DFT results

When LiBaPb2 (space group P21/m) is calculated with HSE06, the computed energy band gap is 0.00 eV.
We ran HSE06 + SOC on the junction between GaSb and InP1−xSbx (x = 0.5625) on GaSb(001) and found that its conduction-band edge of InP0.4375Sb0.5625 above that of GaSb is -0.405 eV, its valence-band edge of GaSb above that of InP0.4375Sb0.5625 is 0.192 eV, its computed energy gap of GaSb is 0.589 eV and its computed energy gap of InP0.4375Sb0.5625 is 0.376 eV.
When HfV4W (space group F-43m) is calculated with r2SCAN, the principal EFG component Vzz at the Hf site is 0.00 ×10²¹ V/m², the principal EFG component Vzz at the V site is 3.29 ×10²¹ V/m², the η of the EFG at V is 0.00, the V quadrupolar coupling constant CQ (absolute value) is 4.14 MHz, the maximum vanadium nuclear quadrupole resonance (NQR) frequency is 0.887 MHz and the principal EFG component Vzz at the W site is 0.00 ×10²¹ V/m².
When Be2(BO3)(OH) (space group Pbca) is calculated with G₀W₀@r2SCAN, the computed min. direct gap (G0W0, incl. SOC) is 9.43 eV and the computed energy difference between the lowest direct and fundamental quasiparticle gaps (G₀W₀ including spin–orbit coupling) is 0.00 eV.
When NaLiGe4O9 (space group Pca21) is calculated with r2SCAN, the principal EFG component Vzz at the Na site is 1.48 ×10²¹ V/m², the η of the EFG at Na is 0.19, the Na quadrupolar coupling constant CQ (absolute value) is 3.71 MHz, the maximum sodium nuclear quadrupole resonance (NQR) frequency is 1.87 MHz, the principal EFG component Vzz at the Li site is -0.23 ×10²¹ V/m² and the η of the EFG at Li is 0.80.
When hexagonal BN is calculated with GFN1-xTB (tight binding), the lowest zone-centre optic mode frequency (negative when imaginary) is 11.12 cm^-1.
When Li2Cu2(SO4)3 (space group C2/c) is calculated with r2SCAN+U, the average QTAIM charge of Li is 0.92 e, the average QTAIM charge of Cu is 1.40 e, the average QTAIM charge of S is 4.10 e and the average QTAIM charge of O is -1.41 e.
We ran r2SCAN on BaSrAu4 (space group Immm) and found that its lightness in the CIE L*a*b* color space is 74, its colour parameter a* is -7, its b* is 9 and its CIELAB chroma C* is 12.
We ran B3LYP on chalcopyrite CuGaSe2 and found that its unit-cell parameter a is 5.746 angstrom and its c-axis lattice parameter is 11.294 angstrom. Experimentally, it has a = 5.612 Å (chalcopyrite).
We ran r2SCAN on SrMg2Ir4Si4 (space group I-42m) (remark: metallic, and in good metals electrons carry most of the heat) and found that its K/μ is 2.34, its compressional wave velocity is 5.23 km s⁻¹, its transverse sound velocity is 2.73 km s⁻¹, its mean sound velocity vm is 3.05 km s⁻¹, its Debye temperature (ΘD) is 348 K and its glass limit of κ_lat is 0.87 W/(m·K).
We ran r2SCAN on PaRu2Ge2 (space group I4/mmm) and found that its incompressibility is 171 GPa.
We ran r2SCAN with HSE06 band edges on S on the P site in LiBeP (space group P4/nmm) (defect formation energy minimized over growth conditions) and found that its E_f(q = +1, EF = E_VBM) is 0.04 eV, its E_f(q = 0, EF = E_VBM) is 1.79 eV and its E_f(q = -1, EF = E_VBM) is 4.23 eV.
We ran r2SCAN + SOC on holes in In2O(AsO4) (space group P-1) and found that its thermopower at 300 K for a doping level of 1e+18 cm⁻³ is 701 μV K⁻¹, its thermopower at 300 K for a doping level of 1e+19 cm⁻³ is 502 μV K⁻¹, its thermopower at 300 K for a doping level of 1e+20 cm⁻³ is 306 μV K⁻¹ and its thermopower at 300 K for a doping level of 1e+21 cm⁻³ is 126 μV K⁻¹.
We ran r2SCAN on bcc Fe and found that its closest Fe–Fe contact distance is 2.48 angstrom.
When a Sb vacancy in Sr3Al3Ge2SbO14 (space group P321) (defect formation energy minimized over growth conditions) is calculated with r2SCAN with HSE06 band edges (remark: further charges may be stable), the formation energy with the Fermi level at midgap is 6.86 eV.
We ran r2SCAN+rVV10 on Nb2PtSe4S2 (space group C2/m) and found that its 11 component of the elastic stiffness tensor in Voigt notation is 43.9 GPa, its 12 component of the elastic stiffness tensor in Voigt notation is 11.4 GPa, its 13 component of the elastic stiffness tensor in Voigt notation is 22.0 GPa, its 22 component of the elastic stiffness tensor in Voigt notation is 155 GPa, its 23 component of the elastic stiffness tensor in Voigt notation is 29.4 GPa and its 33 component of the elastic stiffness tensor in Voigt notation is 160 GPa.